Calculated properties

monoclinic La4SnPTe2 (space group P2/m) was studied in r²SCAN+rVV10, where its energy above hull equals 27 meV/atom, its cohesive energy equals 5.27 eV/atom, its states at Fermi level equals 0.33 per eV per atom, its unenhanced Sommerfeld coefficient equals 6.16 mJ/(mol K²), its density equals 6.08 g/cm³ and its formation energy with spin-orbit coupling equals -1.649 eV/atom.